DFT results

PdCdSb in F-43m by r2SCAN meta-GGA => solar absorptance α_s (flat surface) 41 %, light transmittance τ_v of a layer of thickness 200 nm under daylight illumination 0.0 %
PdAsSe in P213 by r2SCAN+rVV10 => solar absorptance α_s (flat surface) 48 %, plasmonic FOM (−Re ε/Im ε) at 633 nm 0.00, reflectivity at 633 nm 47 %, light transmittance τ_v of a layer of thickness 10 nm under daylight illumination 30 %, polarization contrast in reflectance at 633 nm 0 points, mean interband contribution to Im ε between 800 and 2500 nm 28.0
Hf2S3 in C2/m by r2SCAN meta-GGA => solar absorptance α_s (flat surface) 51 %, plasmonic FOM (−Re ε/Im ε) at 633 nm 0.77, reflectivity at 633 nm 53 %, light transmittance τ_v of a layer of thickness 10 nm under daylight illumination 66 %, polarization contrast in reflectance at 633 nm 26 points, mean interband contribution to Im ε between 800 and 2500 nm 12.5
ZrSiSb in P4/nmm by r2SCAN+rVV10 => solar absorptance α_s (flat surface) 50 %, plasmonic FOM (−Re ε/Im ε) at 633 nm 0.00, reflectivity at 633 nm 44 %